Calculated properties

We ran r2SCAN+U on Mo3InLiO8 (space group P3m1) and found that its Γ_4ph/Γ_total of heat-carrying phonons at 300 K (r2SCAN+U, BTE) is 3 %, its phonon thermal conductivity κ_ph in the direction where it is highest, from the Boltzmann equation with r2SCAN+U at 300 K is 18.59 W/(m K), its mean free path at which the normalized cumulative κ_ph reaches 0.5 at 300 K in r²SCAN+U BTE calculations is 71.1 nm and its directionally averaged isotopically pure lattice thermal conductivity κ_lat at 300 K from the Boltzmann transport equation with r²SCAN+U is 16.26 W/(m K).